Calculated properties

Formula; Symmetry; Theory; Result
RaMnAs2O8; C2/m; r2SCAN+U shifted to the HSE06 gap; "refractive index n (λ → ∞) 1.92; high-frequency dielectric constant ε_∞ 3.69; refractive index n (λ = 589 nm) 1.98; Δn (long-wavelength limit) 0.034; birefringence value (Δn) at λ = 589 nm 0.040; Abbe coefficient 21"
K2As2P; Fmmm; r2SCAN+rVV10 shifted to the HSE06 gap; "refractive index n (λ → ∞) 2.75; high-frequency dielectric constant ε_∞ 7.58; refractive index n (λ = 589 nm) 2.01; Δn (long-wavelength limit) 0.960; birefringence value (Δn) at λ = 589 nm 0.718; energy at which direct absorption first reaches 1 per micrometre 1.21 eV"
AlCuTlF6; C2; r2SCAN shifted to the HSE06 gap; "refractive index n (λ → ∞) 1.49; high-frequency dielectric constant ε_∞ 2.22; refractive index n (λ = 589 nm) 1.50; Δn (long-wavelength limit) 0.027; birefringence value (Δn) at λ = 589 nm 0.029; Abbe coefficient 56"
PbSrGeS4; P21/m; r2SCAN+rVV10 shifted to the HSE06 gap; "refractive index n (λ → ∞) 2.52; high-frequency dielectric constant ε_∞ 6.35; refractive index n (λ = 589 nm) 2.69; Δn (long-wavelength limit) 0.096; birefringence value (Δn) at λ = 589 nm 0.115; energy at which direct absorption first reaches 1 per micrometre 3.10 eV"
CaYbCN2Cl2; Cm; r2SCAN shifted to the HSE06 gap with spin–orbit coupling; "refractive index n (λ → ∞) 1.92; high-frequency dielectric constant ε_∞ 3.68; refractive index n (λ = 589 nm) 2.02; Δn (long-wavelength limit) 0.242; birefringence value (Δn) at λ = 589 nm 0.265; Abbe coefficient 6.6"
zinc phosphorus trisulfide; R-3; r2SCAN+rVV10 shifted to the HSE06 gap; "refractive index n (λ → ∞) 2.51; high-frequency dielectric constant ε_∞ 6.28; refractive index n (λ = 589 nm) 2.63; Δn (long-wavelength limit) 0.339; birefringence value (Δn) at λ = 589 nm 0.402; Abbe coefficient 17"
Fe2BaSe3; Pm; r2SCAN+rVV10 shifted to the HSE06 gap; "refractive index n (λ → ∞) 2.76; high-frequency dielectric constant ε_∞ 7.60; refractive index n (λ = 589 nm) 3.58; Δn (long-wavelength limit) 0.277; birefringence value (Δn) at λ = 589 nm 0.863; energy at which direct absorption first reaches 1 per micrometre 2.00 eV"
Th2FeSe5; C2/c; r2SCAN shifted to the HSE06 gap; "refractive index n (λ → ∞) 2.92; high-frequency dielectric constant ε_∞ 8.50; refractive index n (λ = 589 nm) 3.35; Δn (long-wavelength limit) 0.111; birefringence value (Δn) at λ = 589 nm 0.252; energy at which direct absorption first reaches 1 per micrometre 2.08 eV"
KBiC2O6; C2/c; r2SCAN shifted to the HSE06 gap with spin–orbit coupling; "refractive index n (λ → ∞) 1.79; high-frequency dielectric constant ε_∞ 3.22; refractive index n (λ = 589 nm) 1.83; Δn (long-wavelength limit) 0.134; birefringence value (Δn) at λ = 589 nm 0.143; Abbe coefficient 29"
CdAg2P2S6; C2/c; r2SCAN+rVV10 shifted to the HSE06 gap; "refractive index n (λ → ∞) 2.49; high-frequency dielectric constant ε_∞ 6.20; refractive index n (λ = 589 nm) 2.63; Δn (long-wavelength limit) 0.281; birefringence value (Δn) at λ = 589 nm 0.331; Abbe coefficient 14"
K3IrC6N6; Pbcn; r2SCAN shifted to the HSE06 gap; "refractive index n (λ → ∞) 1.65; high-frequency dielectric constant ε_∞ 2.72; refractive index n (λ = 589 nm) 1.67; Δn (long-wavelength limit) 0.012; birefringence value (Δn) at λ = 589 nm 0.012; Abbe coefficient 43"
Ba2As3; P21/c; r2SCAN+rVV10 shifted to the HSE06 gap; "refractive index n (λ → ∞) 3.28; high-frequency dielectric constant ε_∞ 10.8; refractive index n (λ = 589 nm) 3.77; Δn (long-wavelength limit) 0.279; birefringence value (Δn) at λ = 589 nm 0.477; energy at which direct absorption first reaches 1 per micrometre 1.43 eV"
C30H22Cl2N2O4Pt; P-1; r2SCAN+rVV10 shifted to the HSE06 gap; "refractive index n (λ → ∞) 1.84; high-frequency dielectric constant ε_∞ 3.38; refractive index n (λ = 589 nm) 1.90; Δn (long-wavelength limit) 0.401; birefringence value (Δn) at λ = 589 nm 0.470; Abbe coefficient 16"
Ta2VSe2S4; Cm; r2SCAN+rVV10 shifted to the HSE06 gap; "refractive index n (λ → ∞) 3.61; high-frequency dielectric constant ε_∞ 13.0; refractive index n (λ = 589 nm) 3.20; Δn (long-wavelength limit) 0.794; birefringence value (Δn) at λ = 589 nm 0.611; energy at which direct absorption first reaches 1 per micrometre 1.02 eV"
CeRb2Br6; P21/c; r2SCAN+rVV10 shifted to the HSE06 gap; "refractive index n (λ → ∞) 1.87; high-frequency dielectric constant ε_∞ 3.52; refractive index n (λ = 589 nm) 1.98; Δn (long-wavelength limit) 0.006; birefringence value (Δn) at λ = 589 nm 0.007; energy at which direct absorption first reaches 1 per micrometre 2.91 eV"
C14H13BrO3; P-1; r2SCAN+rVV10 shifted to the HSE06 gap; "refractive index n (λ → ∞) 1.73; high-frequency dielectric constant ε_∞ 2.98; refractive index n (λ = 589 nm) 1.76; Δn (long-wavelength limit) 0.222; birefringence value (Δn) at λ = 589 nm 0.246; Abbe coefficient 30"